| Compound | Space group | Case | measured | Theory | Remark | Result |
|---|---|---|---|---|---|---|
| cubic perovskite cesium strontium fluoride | - | (210)-oriented surface, outermost layer CsF, subsurface SrF2, from the bulk band edges | - | HSE06 | - | surface ionization energy 7.89 eV |
| NH4At | Imm2, No. 44 | - | - | PBEsol | - | lowest optical phonon at the zone centre (negative if imaginary) -83.06 cm⁻¹; mean electronic relative permittivity 3.291; long-wavelength refractive index (mean over directions) 1.814 |
| MgFePd2 | P4/mmm, No. 123 | - | - | r2SCAN | - | interband ε2 (3 eV) 11; interband ε2 (5 eV) 5.5 |
| CaNi4O8 | R-3m, No. 166 | Ca 2p3/2 core level | - | HSE06 | - | binding energy from the valence band top 343.69 eV |
| YAgSe2 | P-42_1m, No. 113 | - | - | r2SCAN | - | isochoric specific heat at 298 K 0.272 J/(g K) |
| Y4CoRh3 | P4/mmm, No. 123 | - | - | r2SCAN | - | reflectance (450 nm) 41 %; reflectance (550 nm) 44 %; reflectance (633 nm) 51 %; reflectance (650 nm) 53 % |
| Ti4CuAl3 | P3m1, No. 156 | - | - | HSE06 | - | calculated band gap 0.00 eV |
| LiTb2CuO2Se2 | P-4m2, No. 115 | - | - | r2SCAN | - | nearest neighbours (Tb–O) 2.25 Å; nearest neighbours (Cu–Se) 2.49 Å; nearest neighbours (Li–Se) 2.49 Å |
| LaRh2P2 | P3_221, No. 154 | neutral native rhodium interstitial, 30 atoms per supercell | - | r2SCAN | - | density of states within about 0.4 eV of the Fermi level 0.449 states/eV per atom |
| CaLaB12 | Fm-3m | - | - | r2SCAN | - | interband ε2 (0.5 eV) 35; interband ε2 (0.75 eV) 6.1; interband ε2 (1 eV) 2.1; interband ε2 (1.25 eV) 1.1; interband ε2 (1.5 eV) 0.67; interband ε2 (2 eV) 0.71 |
| Al4C2SeS | I-4, No. 82 | - | - | r2SCAN | - | highest phonon frequency 838 cm-1; highest longitudinal phonon frequency at gamma 838 cm-1; mean phonon frequency 382 cm-1; Debye temperature of the mean phonon frequency 734 K; widest phonon gap 136 cm-1; zero point energy 71.1 meV/atom |
| ordered Cd0.75Zn0.25Se | I-42m, No. 121 | - | - | HSE06 | - | lattice constant a 6.034 Å; lattice constant c 12.04 Å; density 5.442 g/cm³; mean distance to the nearest neighbour 2.548 Å |
| Ir2HfAl | I4/mmm, No. 139 | - | - | r2SCAN | - | mean Bader charge (Ir) -1.89 e; mean Bader charge (Hf) 1.83 e; mean Bader charge (Al) 1.96 e |
| Ga3AsTeSe2 | Cm | holes | - | HSE06+SOC | - | Seebeck coefficient at 600 K (doping 1e+18 per cm³) 543 μV/K; Seebeck coefficient at 600 K (doping 1e+19 per cm³) 348 μV/K; Seebeck coefficient at 600 K (doping 1e+20 per cm³) 170 μV/K; Seebeck coefficient at 600 K (doping 1e+21 per cm³) 49 μV/K |
| TaNiGa | F-43m | at 600 K | - | r2SCAN | - | lattice thermal conductivity 13 W/(m K); isotopically pure lattice thermal conductivity 13 W/(m K); lattice thermal conductivity in 100 nm grains 6.6 W/(m K); lattice thermal diffusivity 4.9 mm²/s; isochoric heat capacity 2.63 MJ/(m³ K); heat capacity weighted anharmonic linewidth percent of frequency 1.1 |
| La2Ag2SiZn | P3m1, No. 156 | in the La2Ag2SiSn lattice | - | PBEsol | - | calculated band gap 0.00 eV |
| Ba2RuAgN | P4/mmm | - | - | r²SCAN+rVV10 | - | bulk modulus 65 GPa |
| YRu2GaSi | I4mm, No. 107 | - | - | PBEsol | - | lowest optical phonon at the zone centre (negative if imaginary) 93.57 cm⁻¹; resistivity from phonons at 300 K (in the basal plane) 33.66 μΩ cm; resistivity from phonons at 300 K (along c) 168.8 μΩ cm; electron-phonon coupling constant λ 0.275; electrons' mean free path at 300 K 5.444 nm |
| amorphous Sn0.34Ga0.33Zn0.33Ox | - | - | - | r²SCAN+rVV10 | a learned potential made the glass | harmonic heat capacity (100 K) 0.190 J/(g K); harmonic heat capacity (150 K) 0.279 J/(g K); harmonic heat capacity (200 K) 0.348 J/(g K); harmonic heat capacity (250 K) 0.400 J/(g K); harmonic heat capacity (300 K) 0.438 J/(g K); harmonic heat capacity (400 K) 0.486 J/(g K) |
| Na2TlMnF8 | C2/m, No. 12 | - | - | r²SCAN+U | - | Curie Weiss temperature -0.64 K |
| MgRh6Ge4 | P-6m2, No. 187 | - | - | r2SCAN | - | reflectance (450 nm) 45 %; reflectance (550 nm) 50 %; reflectance (633 nm) 51 %; reflectance (650 nm) 52 % |
| K5AlW6O22 | C2, No. 5 | - | - | r2SCAN | - | calculated least direct gap 4.10 eV; calculated band gap with spin-orbit coupling 4.04 eV |
| La4AsPSe2 | P2/m, No. 10 | - | - | r²SCAN+rVV10 | - | shear modulus 42.4 GPa; Young's modulus 107 GPa; Poisson ratio 0.26; density 6.00 g/cm³; hydrostatic bulk modulus 75.1 GPa; universal anisotropy index 1.5 |
| Mg3PtAu2Ga3 | P-62m, No. 189 | - | - | r2SCAN | - | interband ε2 (3 eV) 11; interband ε2 (5 eV) 5.2 |
| CaPd2Au3 | P6/mmm, No. 191 | - | - | r2SCAN | - | electrons per atom (filled shells, Pd 4d) 9.6; band centre from the Fermi level (filled shells, Pd 4d) -2.18 eV; electrons per atom (filled shells, Au 5d) 9.7; band centre from the Fermi level (filled shells, Au 5d) -4.38 eV |
| Nb4Mo5 | P-3m1, No. 164 | - | - | r2SCAN | - | elastic constant (C11) 346 GPa; elastic constant (C12) 162 GPa; elastic constant (C13) 183 GPa; elastic constant (C33) 322 GPa; elastic constant (C44) 118 GPa; elastic constant (C14) 32.0 GPa |
| Cs2Pt(IO3)6 | R-3 | - | - | r2SCAN | - | elastic constant (C11) 58.0 GPa; elastic constant (C12) 21.4 GPa; elastic constant (C13) 9.7 GPa; elastic constant (C33) 46.0 GPa; elastic constant (C44) 18.2 GPa; elastic constant (C14) -4.4 GPa |
| GeS | F-43m | - | GeS (Pnma): formation enthalpy = -69 kJ/mol (298 K) | rev-vdW-DF2 | - | energy of formation -0.04 eV per atom |
| C14H22N8O12 | P-1 | - | - | r²SCAN+SOC | - | valence spin splitting 0.00 meV; valence spin splitting coefficient α 0.00 eV Å; conduction spin splitting 0.00 meV; conduction spin splitting coefficient α 0.00 eV Å |
| Sr2AgAu4Sb3 | P-4m2, No. 115 | - | - | PET-MAD-S 1.6 (machine-learned potential) | without LO-TO splitting | top optical phonon 177 cm⁻¹ |
| CdHg2SeTe2 | Imm2, No. 44 | (100)-oriented surface, 9.0 Å thick | - | r2SCAN | - | mean distance to the nearest neighbour 2.707 Å; distance between the film's outermost nuclei 7.421 Å; shortest distance between two atoms 2.592 Å |
| HfMoGa6 | P4/mmm, No. 123 | - | - | r2SCAN | - | hydrostatic bulk modulus 121 GPa |